First-principles data

NaOH·2H₂O (Amm2) by r²SCAN+rVV10 => crystal density 1.80 g cm⁻³, decomposition energy (negative if stable) 33 meV atom⁻¹, cohesive energy Ec 3.57 eV atom⁻¹
LaBN₂ (R3̄c) by r²SCAN => crystal density 5.66 g cm⁻³, decomposition energy (negative if stable) 16 meV atom⁻¹, cohesive energy Ec 6.47 eV atom⁻¹
Li2ZnGe3 (P3m1) by r²SCAN => crystal density 4.84 g cm⁻³, decomposition energy (negative if stable) 38 meV atom⁻¹, cohesive energy Ec 2.93 eV atom⁻¹, total DOS at the Fermi energy 0.16 per eV per atom
U₃BN (Cmcm) by r²SCAN+rVV10 => crystal density 14.57 g cm⁻³, decomposition energy (negative if stable) 385 meV atom⁻¹, cohesive energy Ec 6.24 eV atom⁻¹, total DOS at the Fermi energy 1.12 per eV per atom
V₂O₅ (Fdd2) by r²SCAN+U => crystal density 2.23 g cm⁻³, decomposition energy (negative if stable) 52 meV atom⁻¹; vs measured: V2O5 (orthorhombic, Pmmn): density = 3.35 g/cm³ (theoretical density)
FeBe₃ (P4̄m2) by r²SCAN => crystal density 4.02 g cm⁻³, decomposition energy (negative if stable) 40 meV atom⁻¹, cohesive energy Ec 4.15 eV atom⁻¹, total DOS at the Fermi energy 0.31 per eV per atom
MnPdAs (P21/m) by r²SCAN => crystal density 8.35 g cm⁻³, decomposition energy (negative if stable) 110 meV atom⁻¹, cohesive energy Ec 3.75 eV atom⁻¹, total DOS at the Fermi energy 0.49 per eV per atom
CsZnSb₂ (P4/nmm) by PBE => crystal density 5.17 g cm⁻³, decomposition energy (negative if stable) 44 meV atom⁻¹, cohesive energy Ec 2.06 eV atom⁻¹, total DOS at the Fermi energy 0.35 per eV per atom
GaCl (Cmcm) by r²SCAN+rVV10 => crystal density 3.69 g cm⁻³, decomposition energy (negative if stable) 157 meV atom⁻¹, cohesive energy Ec 2.96 eV atom⁻¹
K₃AgCl₄ (Pm3̄m) by PBEsol => crystal density 2.790 g cm⁻³, average nearest-neighbour interatomic distance 3.011 Å, lattice parameter a 6.022 Å, average bond length from Ag to its 6 closest atoms 3.011 Å, average bond length from K to its 6 closest atoms 3.011 Å
Te₇O₁₂F₄ (P1) by r²SCAN => crystal density 5.37 g cm⁻³, decomposition energy (negative if stable) 30 meV atom⁻¹, cohesive energy Ec 3.63 eV atom⁻¹
Ag₂BiSbS₄ (Imma) by r²SCAN+D4 => crystal density 6.51 g cm⁻³, decomposition energy (negative if stable) 35 meV atom⁻¹
Heusler ScPd₂Al by PBE => crystal density 7.26 g cm⁻³, decomposition energy (negative if stable) -40 meV atom⁻¹, cohesive energy Ec 4.68 eV atom⁻¹, total DOS at the Fermi energy 0.50 per eV per atom
YAuAl (Pnma) by r²SCAN => crystal density 8.35 g cm⁻³, cohesive energy Ec 4.60 eV atom⁻¹, total DOS at the Fermi energy 0.51 per eV per atom
KO₃ (P2₁) by r²SCAN => crystal density 2.31 g cm⁻³, decomposition energy (negative if stable) 48 meV atom⁻¹, cohesive energy Ec 3.01 eV atom⁻¹
MgAl₂P₂ (P6₃/mmc) by r²SCAN => crystal density 2.39 g cm⁻³, decomposition energy (negative if stable) 106 meV atom⁻¹, cohesive energy Ec 3.70 eV atom⁻¹
W₃Te₂Se₄ (Cmcm) by r²SCAN+rVV10 => crystal density 9.21 g cm⁻³, decomposition energy (negative if stable) 21 meV atom⁻¹, cohesive energy Ec 4.98 eV atom⁻¹
KFePdF₆ (P4mm) by r²SCAN+U => crystal density 3.78 g cm⁻³, decomposition energy (negative if stable) 66 meV atom⁻¹
Na₂BeI₄ (Pnma) by r²SCAN => crystal density 3.71 g cm⁻³, decomposition energy (negative if stable) 8 meV atom⁻¹, cohesive energy Ec 2.69 eV atom⁻¹
CsH₂P₃O₉ (P1) by r²SCAN => crystal density 2.41 g cm⁻³, cohesive energy Ec 4.80 eV atom⁻¹
Mg3Pt5 (Cmmm) by r²SCAN => crystal density 14.11 g cm⁻³, decomposition energy (negative if stable) 0 meV atom⁻¹, total DOS at the Fermi energy 0.48 per eV per atom
Rb₂HgNiF₆ (P4/mmm) by r²SCAN+U => crystal density 5.55 g cm⁻³, decomposition energy (negative if stable) 30 meV atom⁻¹
Cs2NaBAs2 (Immm) by r²SCAN+rVV10 => crystal density 3.59 g cm⁻³, decomposition energy (negative if stable) 83 meV atom⁻¹, cohesive energy Ec 2.97 eV atom⁻¹
YBi₂TcO₈ (C2/m) by r²SCAN => crystal density 6.89 g cm⁻³, decomposition energy (negative if stable) -13 meV atom⁻¹, cohesive energy Ec 5.11 eV atom⁻¹